Computed values

C2/c SrAl4O7(110) on Fd-3m Ge(111)
functional: r2SCAN+rVV10 with HSE06 band edges
valence-band edge of SrAl4O7 above that of Ge: -4.39 eV
conduction-band edge of SrAl4O7 above that of Ge: 0.532 eV

tetragonal ZrO2 (100)/orthorhombic InPO4 (011) heterojunction
functional: r2SCAN+rVV10 with HSE06 band edges
valence-band edge of ZrO2 above that of InPO4: 0.50 eV
conduction-band edge of ZrO2 above that of InPO4: 1.66 eV

tetragonal AgAlSe2 (101)/tetragonal AgGaSe2 (101) heterojunction
functional: r2SCAN+rVV10
remark: not checked against measurements
valence-band edge of AgAlSe2 above that of AgGaSe2: -0.29 eV
conduction-band edge of AgAlSe2 above that of AgGaSe2: 0.67 eV

orthorhombic SrZrO3 (010)/cubic CrN (100) heterojunction
functional: r2SCAN+rVV10 with HSE06 band edges
valence-band edge of SrZrO3 above that of CrN: -2.97 eV
conduction-band edge of SrZrO3 above that of CrN: 0.72 eV